Computed values

Within r²SCAN, SrLaRh2N2 [P-4m2] is found to have a second-order elastic constant C11 of 312 GPa, a second-order elastic constant C12 of 71.8 GPa, a second-order elastic constant C13 of 58.1 GPa, a second-order elastic constant C33 of 144 GPa, a second-order elastic constant C44 of 33.2 GPa and a second-order elastic constant C66 of 24.8 GPa.
Within r²SCAN, V5W2Cr [I4/mmm] is found to have a density of 10.2 g/cm³.
Mn3Co4Ge [I4/mmm] was studied in PBEsol+DMFT at 600 K with a fixed double counting, where its minimum of the magnetic-ion character at the VBM and at the CBM (DMFT, 0 if gapless or if the gap is set by a wide band) equals 0.00 %.
Within r²SCAN with HSE06 band edges, a Cl substitutional on O in dolomite calcium magnesium carbonate [R-3] is found to have a free-to-bound emission linewidth at 300 K (hole capture in charge state 0) of 1.08 eV.
PbCrIO6 [P312] was studied in r²SCAN, where its occupation n_6s per Pb atom equals 1.9, its lead 6s band centre (filled states only, valence band top at zero) equals -5.79 eV, its occupation n_6p per Pb atom equals 0.8, its lead 6p band centre (filled states only, valence band top at zero) equals -4.33 eV, its occupation n_3d per Cr atom equals 4.1 and its chromium 3d band centre (filled states only, valence band top at zero) equals -1.96 eV.
Mn2FeRu (213) [I4/mmm] was studied in r²SCAN, where its surface energy σ equals 2.2 J/m2.
Bi2CoPtO8 [Cmmm] was studied in HSE, where its magnitude of the largest Co magnetic moment within atomic spheres equals 2.54 Bohr magnetons.
Within r²SCAN, La2ScPt3Ga4 [P-4m2] is found to have a closest Pt–Ga contact distance of 2.49 Å, a closest Sc–Ga contact distance of 2.73 Å and a closest La–Pt contact distance of 3.26 Å.
Within r²SCAN-L, MnZn [P4/mmm] is found to have a total magnetic moment per atom of 1.6 μB per atom.
Y2MnGe4O12 [Cmme] was studied in r²SCAN+U, where its E(VB) − E(VB−1) in the spin channel of the valence-band maximum equals 1.18 eV.
Sr6SnGe2 [Immm] was studied in r²SCAN, where its number of interstitial electrons per formula unit equals 0.77.
Within r²SCAN, V2IrPd [P4/mmm] is found to have a density of electronic states at εF of 0.72 per eV per atom.